| compound | space group | functional | remark | result |
|---|---|---|---|---|
| Mo3S5Se | R3, No. 146 | GFN1-xTB (tight binding) | doubtful: it relaxed to a cell whose proportions differ from the given one's by over 8% | unit cell volume (hexagonal axes, 27 atoms) 514.1 Å³ |
| Zr2P4O11F6 | P21/m, No. 11 | r²SCAN+rVV10 | - | unit cell volume 621.0 Å³; number of atoms in the cell 46 |